Calculations on the Se vacancy in SSeW (P$\bar{3}$m1, trigonal) (site 2d at 1/3 2/3 0.44) with r²SCAN+rVV10 with HSE06 band edges yield a transition level above valence band (0/-2) of 1.12 eV and a transition level below conduction band (0/-2) of 0.06 eV.
With DFT (r2SCAN), we obtain for an O–B defect pair (O$_{C}$–B$_{C}$) in 4H-CSi a transition level above valence band (+1/0) of 2.04 eV and a transition level above valence band (0/-1) of 2.26 eV.
With r²SCAN with HSE06 band edges, we obtain for Mg substituting for Li in LiO$_3$Ta (Pnma, orthorhombic) (remark: further charges may be stable) a transition level above valence band (+1/0) of 4.23 eV and a transition level below conduction band (+1/0) of 0.01 eV.
With hybrid DFT (HSE06), we obtain for antisite Te on the Cd sublattice in Cd$_3$SeTe$_2$ (Cc, monoclinic) (site 4a at 0.0 0.24 0.52) (remark: further charges may be stable) a transition level above valence band (+2/+1) of 0.20 eV, a transition level below conduction band (+2/+1) of 1.27 eV, a transition level above valence band (+1/0) of 0.62 eV, a transition level below conduction band (+1/0) of 0.85 eV, a transition level above valence band (0/-2) of 1.47 eV and a transition level below conduction band (0/-2) of 0.00 eV.
With r²SCAN with HSE06 band edges, we obtain for Ho on Ba's site in Ba3Sn2O7 (I4/mmm) (site 4e at 0 0 0.19) (remark: 4f levels left out) a transition level above valence band (+1/0) of 3.52 eV and a transition level below conduction band (+1/0) of 0.02 eV.
Calculations on Li substituting for Ca in Ca$_5$N$_6$Si$_2$ (C2/m, monoclinic) (site 4h at 0 0.24 0.5) with DD-RSH-CAM (remark: further charges may be stable) yield a transition level above valence band (0/-1) of 0.88 eV and a transition level below conduction band (0/-1) of 3.48 eV.
Calculations on the Cu vacancy in stannite CdCu$_2$SnTe$_4$ with hybrid DFT (HSE06) yield a transition level above valence band (0/-1) of 0.04 eV and a transition level below conduction band (0/-1) of 0.67 eV.
Calculations on the Se vacancy in Ga$_7$Se$_{10}$ (R32, rhombohedral) (site 9d at 0.59 0 0) with DD-RSH-CAM yield a transition level above valence band (0/-1) of 1.90 eV, a transition level below conduction band (0/-1) of 1.10 eV, a transition level above valence band (-1/-2) of 2.23 eV and a transition level below conduction band (-1/-2) of 0.77 eV.
Calculations on antisite Zn on the N sublattice in N$_3$TaZn$_2$ (Cmc2$_1$, orthorhombic) (site 4a at 0 0.35 0.86) with r²SCAN with HSE06 band edges (remark: further charges may be stable) yield a transition level above valence band (0/-1) of 2.56 eV, a transition level below conduction band (0/-1) of 0.93 eV, a transition level above valence band (-1/-2) of 3.28 eV and a transition level below conduction band (-1/-2) of 0.22 eV.
With r²SCAN+rVV10 with HSE06 band edges, we obtain for Li substituting for Cd in ordered Hg$_{0.5}$Cd$_{0.5}$Te$_{0.5}$Se$_{0.5}$ (R3m, rhombohedral) a transition level above valence band (0/-1) of 0.03 eV and a transition level below conduction band (0/-1) of 0.38 eV.
With r²SCAN+rVV10 with HSE06 band edges, we obtain for Al vacancy in In3AlSb4 (I-42m) a transition level above valence band (-2/-3) of 0.58 eV and a transition level below conduction band (-2/-3) of 0.25 eV.
With hybrid DFT (HSE06), we obtain for a Ga interstitial in spinel Ga$_2$O$_4$Zn (Fd$\bar{3}$m, cubic) a transition level above valence band (+3/+2) of 3.56 eV, a transition level below conduction band (+3/+2) of 0.84 eV, a transition level above valence band (+2/+1) of 3.83 eV and a transition level below conduction band (+2/+1) of 0.57 eV.
Calculations on F on O's site next to interstitial O in HfO2 (Pca21) with hybrid DFT (HSE06) (remark: the host may rearrange around F_O–O_i(+1); F_O–O_i(-1) has rearranged away from the named sites) yield a transition level above valence band (+1/-1) of 1.90 eV and a transition level below conduction band (+1/-1) of 4.19 eV.
Calculations on Nd substituting for Sr in S$_5$SeSr$_6$ (C2/m, monoclinic) (site 4i at 0.25 0 0.75) with hybrid DFT (HSE06) (remark: further charges may be stable; 4f levels left out) yield a transition level above valence band (+1/0) of 3.30 eV and a transition level below conduction band (+1/0) of 0.05 eV.
With r²SCAN with HSE06 band edges, we obtain for Sm on Sr's site in SrWO4 (P4/nbm) (remark: further charges may be stable; 4f levels left out) a transition level above valence band (+1/0) of 4.23 eV and a transition level below conduction band (+1/0) of 1.11 eV.
With r²SCAN with HSE06 band edges, we obtain for O vacancy in BiBO3 (P21/c) (site 4e at 0.26 0.02 0.36) (remark: further charges may be stable) a transition level above valence band (+2/0) of 2.73 eV, a transition level below conduction band (+2/0) of 1.70 eV, a transition level above valence band (0/-2) of 3.24 eV and a transition level below conduction band (0/-2) of 1.19 eV.
Calculations on N substituting for Se in AgCu$_2$Se$_4$Ta (P$\bar{4}$2m, tetragonal) with hybrid DFT (HSE06) yield a transition level above valence band (0/-1) of 0.55 eV and a transition level below conduction band (0/-1) of 1.77 eV.
Calculations on N substituting for Te in CdInSbTe (R3m, rhombohedral) with r²SCAN+rVV10 with HSE06 band edges yield a transition level above valence band (0/-1) of 0.03 eV and a transition level below conduction band (0/-1) of 0.78 eV.
With hybrid DFT (HSE06), we obtain for an I interstitial in IOTm (P4/nmm, tetragonal) (remark: further charges may be stable; 4f levels left out) a transition level above valence band (+1/-1) of 2.68 eV and a transition level below conduction band (+1/-1) of 1.59 eV.
Calculations on Mg on Hf's site next to Y on Hf's site in HfZrO4 (Pc) (an ordered alloy) with DFT (r2SCAN) (remark: Mg_Hf–Y_Hf(-3) can rearrange into a lower defect; Mg_Hf–Y_Hf can rearrange into a lower defect) yield a transition level above valence band (-1/-3) of 0.78 eV.
Calculations on a Ta interstitial in O$_{19}$Ta$_6$Te$_2$ (P6$_3$/m, hexagonal) with hybrid DFT (HSE06) (remark: further charges may be stable) yield a transition level above valence band (0/-1) of 3.24 eV and a transition level below conduction band (0/-1) of 1.09 eV.
With PBE0, we obtain for a Hf–C defect pair (Hf$_{Si}$–C$_{Si}$) in beta-N$_4$Si$_3$ (P6$_3$/m, hexagonal) a transition level above valence band (+1/0) of 1.09 eV, a transition level above valence band (0/-1) of 3.89 eV, a transition level above valence band (-1/-2) of 4.29 eV and a transition level above valence band (-2/-3) of 5.08 eV.
Calculations on La on Mg's site in MgZn7Se8 (F-43m) with DD-RSH-CAM yield a transition level above valence band (+1/0) of 3.14 eV and a transition level below conduction band (+1/0) of 0.02 eV.
With hybrid DFT (HSE06), we obtain for Pr substituting for Na in Na$_2$O$_5$Te$_2$ (C2/c, monoclinic) (site 8f at 0.17 0.01 0.71) (remark: further charges may be stable; 4f levels left out) a transition level above valence band (+2/0) of 2.65 eV and a transition level below conduction band (+2/0) of 1.44 eV.